compound; symmetry; functional; remark; result
monoclinic KCr5Te4Se4; C2/m; r²SCAN; -; conventional cell volume (28 atoms) 698.6 Å³
hexagonal Hf4AuSiC2; P-6m2; HISS; -; "unit cell volume (8 atoms) 127.1 Å³; volume per atom 15.88 Å³"
monoclinic Y2W4Ni3C3; C2/c; r²SCAN; -; "conventional cell volume 654.7 Å³; number of formula units Z 4"
SrCuN; P42/mmc; r²SCAN; -; cell volume V (6 atoms) 103.9 Å³
orthorhombic MoPtGe; Pnma; HSE; -; unit-cell volume (12 atoms) 180.5 Å³
wurtzite MgSe; -; GGA-PBE; -; "unit cell volume (4 atoms) 107.6 Å³; volume per atom 26.90 Å³"
CsKOsO4; I-4; MACE-MPA-0 (machine-learned potential); -; "volume of the conventional unit cell 374.8 Å³; number of atoms in the cell 14; volume per atom 26.77 Å³"
orthorhombic Ta2NbCo6Ga3; Immm; r²SCAN; -; "unit cell volume 310.5 Å³; number of formula units Z 2; volume per atom 12.94 Å³"
rhombohedral AgNO3; R3m; MACE-MPA-0 (machine-learned potential); doubtful: it relaxed to a cell whose proportions differ from the given one's by over 8%; conventional cell volume (hexagonal axes, 15 atoms) 217.2 Å³
hexagonal Sc2TeSe; P-6m2; DFT-LDA; -; "unit cell volume 85.67 Å³; number of formula units Z 1; volume per atom 21.42 Å³"
tetragonal TiVPd8; P4/m; GGA-PBEsol; -; volume of the unit cell (Z = 1) 143.5 Å³
tetragonal Hf3ZrO8; P-42m; GGA-PBEsol; -; "unit cell volume 131.9 Å³; number of formula units Z 1"
hexagonal Pt2Si3; P63/mmc; PET-OMat-S (machine-learned potential); -; "unit-cell volume (Z = 2) 163.0 Å³; volume per atom 16.30 Å³"
tetragonal CoFe2Se4; I-42m; r2SCAN+rVV10; -; "volume of the unit cell 315.3 Å³; number of formula units Z 2; volume per atom 22.52 Å³"
tetragonal CsAuClF2; I4/mmm; r2SCAN+rVV10; -; "unit cell volume 491.2 Å³; number of atoms in the cell 20; volume per atom 24.56 Å³"
hexagonal Ni2Mo3O8; P63mc; r2SCAN+U; -; "cell volume (Z = 2) 283.9 Å³; volume per atom 10.92 Å³"